Simulation summary

Task: estimate the r2SCAN+rVV10 result for triclinic C19H15OP (P-1).
Answer: effective hole mass along a direction tilted 14° from the normal to the b–c plane 12 m₀ and hole effective mass along a direction 13° from [011] 24 m₀

Task: estimate the r²SCAN result for orthorhombic Ti4InC (Cmcm).
Answer: electric field gradient (EFG) Vzz at indium nuclei -2.96 ×10²¹ V/m², quadrupole asymmetry parameter for indium 0.10, absolute value of the nuclear quadrupole coupling constant of indium 55.3 MHz, maximum indium nuclear quadrupole resonance (NQR) frequency 9.21 MHz, electric field gradient (EFG) Vzz at carbon nuclei 0.65 ×10²¹ V/m² and quadrupole asymmetry parameter for carbon 0.06